{"formula": "rhombohedral Ga2CaBr6", "sg": "R3", "xc": "r2SCAN+rVV10", "electron DOS mass mde [mₑ]": 1.3, "conduction band effective density of states Nc at 300 K [per cm³]": 3.8e+19, "energy separation between the two lowest conduction bands [eV]": 0.95, "mh [mₑ]": 4.0, "valence-band density-of-states effective mass [mₑ]": 8.6, "Nv at 300 K [per cm³]": 6.3e+20}
{"formula": "rhombohedral K2SnB2O6", "sg": "R-3m", "xc": "r2SCAN", "electron DOS mass mde [mₑ]": 0.48, "conduction band effective density of states Nc at 300 K [per cm³]": 8.3e+18, "energy separation between the two lowest conduction bands [eV]": 2.28, "mh [mₑ]": 1.6, "valence-band density-of-states effective mass [mₑ]": 2.7, "Nv at 300 K [per cm³]": 1.1e+20}